Calculated properties

According to r2SCAN+U, Cu5(SeO3)4Cl2 in P21/c has a nearest-neighbour Se–O distance of 1.69 Å, a nearest-neighbour Cu–O distance of 1.91 Å and a nearest-neighbour Cu–Cl distance of 2.29 Å. At the r2SCAN meta-GGA level, tetragonal Rh-Ir-Zn compound Rh2IrZn5 in I4/mmm shows an unscreened plasma frequency of 4.66 eV, a √⟨v_F²⟩ of 6.13 ×10⁵ m/s, a bulk resistivity × electron mean free path of 14.6 ×10⁻¹⁶ Ω m², a minimum unscreened plasma frequency of 4.17 eV, a maximum Drude plasma frequency of 5.52 eV and a ρλ along the most favorable axis of 11.2 ×10⁻¹⁶ Ω m².